Calculated properties

* HfIrTaTi3 in R3m: r2SCAN meta-GGA volume of the conventional unit cell (hexagonal axes, 18 atoms) 311.2 Å³
* N4Nb3Ta in R-3m: r²SCAN+rVV10 unit-cell volume (hexagonal axes) 261.4 Å³, number of formula units Z 3, volume per atom 10.89 Å³
* alpha-quartz SiO2 in P3221: GGA-PBE conventional cell volume 113.1 Å³, number of formula units Z 3, volume per atom 12.57 Å³
* CSnZr2 in R-3m: r2SCAN meta-GGA unit-cell volume (hexagonal axes, 12 atoms) 218.9 Å³
* BiTaSe4 in Cmmm: GGA-PBE volume of the unit cell 347.4 Å³, number of atoms in the cell 12, volume per atom 28.95 Å³
* Nb3V in Cmcm: GGA-PBEsol volume of the conventional unit cell (16 atoms) 262.6 Å³
* BaO9Te4 in C2/c: PBE0 cell volume (112 atoms) 1953 Å³
* SSe3Sn4 in Pm: rev-vdW-DF2 cell volume 213.7 Å³, number of formula units Z 1, volume per atom 26.71 Å³
* CoCu2Be2 in P4/mmm: r2SCAN meta-GGA cell volume V 95.00 Å³, number of formula units Z 2, volume per atom 9.500 Å³
* AuInY in P-62m: PET-OMat-S (machine-learned potential) cell volume (Z = 3) 208.8 Å³
* AgCrSe4Zr in Imma: r2SCAN meta-GGA unit cell volume (Z = 4) 665.6 Å³
* AlGa2InO6 in P-3m1: MACE-MPA-0 (machine-learned potential) volume of the conventional unit cell 110.2 Å³, number of atoms in the cell 10
* Bi2NaO4Rb in C2: r2SCAN meta-GGA unit-cell volume 323.7 Å³, number of atoms in the cell 16
* Mo5Ta2V in I4/mmm: r2SCAN meta-GGA volume of the unit cell (Z = 2) 253.4 Å³
* O3Sc2 in C2/m: rigid-ion Morse (force field) unit cell volume 243.7 Å³, number of atoms in the cell 20, volume per atom 12.19 Å³
* Ga2SnZn2 in P-3m1: PET-OMat-S (machine-learned potential) unit cell volume (5 atoms) 104.8 Å³
* Mg3ZnO4 in Pmn21: r2SCAN meta-GGA conventional cell volume 188.8 Å³, number of formula units Z 2
* CaO3Zn2 in Immm: optB88-vdW volume of the unit cell 141.0 Å³, number of atoms in the cell 12
* hcp Co in P63/mmc: PET-OMat-S (machine-learned potential) cell volume V (2 atoms) 21.58 Å³
* NiO3Sb in R-3c: GGA-PBEsol unit-cell volume (hexagonal axes, Z = 6) 315.5 Å³
* Ru3ZnZr8 in P4/mmm: BEEF-vdW unit cell volume (Z = 1) 236.0 Å³
* AsCu4Se4Si in I-4: GGA-PBEsol unit cell volume 397.4 Å³, number of formula units Z 2
* GeV3C3Sn in Pmm2: rSCAN cell volume (8 atoms) 116.5 Å³
* Ag8BiCa2Sb in P-4m2: OFR2 conventional cell volume (12 atoms) 247.3 Å³
* SiP in R-3m: DFT-LDA unit cell volume (hexagonal axes) 232.1 Å³, number of formula units Z 6
* orthorhombic RuTe2: PET-MAD-S 1.6 (machine-learned potential) cell volume V (6 atoms) 138.5 Å³
* Sm4SeS3 in C2/m: r2SCAN meta-GGA cell volume V 374.9 Å³, number of atoms in the cell 16
* Pb3S2Te in Cmcm: DFT-LDA volume of the conventional unit cell (24 atoms) 662.8 Å³, volume per atom 27.61 Å³
* SSe7W4 in R3m: PBE+D3(BJ) conventional cell volume (hexagonal axes) 705.3 Å³, number of formula units Z 3, volume per atom 19.59 Å³
* Cu3MgZr in Cmcm: r2SCAN meta-GGA unit cell volume 307.4 Å³, number of formula units Z 4
* S3Se2Zn5 in Cm: GGA-PBE volume of the unit cell 429.9 Å³, number of formula units Z 2
* Ni2SeS in P21/m: r²SCAN+rVV10 unit cell volume 493.8 Å³, number of atoms in the cell 32, volume per atom 15.43 Å³